At the DFT (r2SCAN) level, the strontium calcium zinc phosphide SrCaZnP<sub>2</sub> (space group Cmc2<sub>1</sub>, No. 36) (at 600 K) shows a median free path (heat carriers) of 8.8 nm, a median speed (heat carriers) of 2.3 km/s and a median lifetime (heat carriers) of 3.5 ps.

At the DFT (r2SCAN) level, Ga2SiS (space group I-42d) (at 300 K) shows a median free path (heat carriers) of 180 nm, a median speed (heat carriers) of 3.0 km/s and a median lifetime (heat carriers) of 61 ps.

At the r2SCAN+U level, SrMn3(PO4)3 (space group Imma) (at 600 K) shows a median free path (heat carriers) of 13 nm, a median speed (heat carriers) of 3.1 km/s and a median lifetime (heat carriers) of 3.4 ps.

According to DFT (r2SCAN), rock salt sodium chloride (space group Fm-3m, No. 225) (at 300 K) has a median free path (heat carriers) of 12 nm, a median speed (heat carriers) of 2.4 km/s and a median lifetime (heat carriers) of 4.6 ps.

According to DFT (r2SCAN), O5 Te1 Zr1 (space group C2/c, No. 15) (at 300 K) has a median free path (heat carriers) of 44 nm, a median speed (heat carriers) of 4.8 km/s and a median lifetime (heat carriers) of 8.1 ps.

According to r2SCAN+rVV10, the calcium cadmium arsenide Ca<sub>2</sub>CdAs<sub>2</sub> (space group Cmc2<sub>1</sub>, No. 36) (at 600 K) has a median free path (heat carriers) of 17 nm, a median speed (heat carriers) of 2.3 km/s and a median lifetime (heat carriers) of 5.4 ps.

According to DFT (r2SCAN), the strontium calcium fluoride Sr<sub>2</sub>CaF<sub>6</sub> (space group Immm, No. 71) (at 600 K) has a median free path (heat carriers) of 9.4 nm, a median speed (heat carriers) of 2.9 km/s and a median lifetime (heat carriers) of 2.9 ps.

At the DFT (r2SCAN) level, MnP-type PtGe (space group Pnma) (at 600 K) shows a median free path (heat carriers) of 7.5 nm, a median speed (heat carriers) of 1.7 km/s and a median lifetime (heat carriers) of 3.8 ps.

At the DFT (r2SCAN) level, NaAuF4 (space group I4/mcm) (at 300 K) shows a median free path (heat carriers) of 8.7 nm, a median speed (heat carriers) of 1.7 km/s and a median lifetime (heat carriers) of 4.8 ps.

At the DFT (r2SCAN) level, RuSeS (space group P213) (at 600 K) shows a median free path (heat carriers) of 42 nm, a median speed (heat carriers) of 3.6 km/s and a median lifetime (heat carriers) of 10 ps.

At the DFT (r2SCAN) level, Bi2W3O10(TeO3)2 (space group C2/c) (at 300 K) shows a median free path (heat carriers) of 3.7 nm, a median speed (heat carriers) of 1.5 km/s and a median lifetime (heat carriers) of 3.1 ps.

At the DFT (r2SCAN) level, LiBeSb (space group P63mc) (at 300 K) shows a median free path (heat carriers) of 40 nm, a median speed (heat carriers) of 2.5 km/s and a median lifetime (heat carriers) of 18 ps.

At the DFT (r2SCAN) level, B2 Ca1 O6 Pd1 (space group R-3, No. 148) (at 600 K) shows a median free path (heat carriers) of 23 nm, a median speed (heat carriers) of 3.7 km/s and a median lifetime (heat carriers) of 5.2 ps.

According to DFT (r2SCAN), the strontium gadolinium rhodium oxide Sr<sub>3</sub>GdRhO<sub>6</sub> (space group R-3c, No. 167) (at 300 K) has a median free path (heat carriers) of 28 nm, a median speed (heat carriers) of 2.9 km/s and a median lifetime (heat carriers) of 8.0 ps.

At the r2SCAN+U level, Ba1 Co1 Cu1 O5 Y1 (space group P4mm, No. 99) (at 600 K) shows a median free path (heat carriers) of 6.0 nm, a median speed (heat carriers) of 2.8 km/s and a median lifetime (heat carriers) of 2.5 ps.

According to DFT (r2SCAN), TmNiSb (space group F-43m) (at 600 K) has a median free path (heat carriers) of 20 nm, a median speed (heat carriers) of 2.3 km/s and a median lifetime (heat carriers) of 8.1 ps.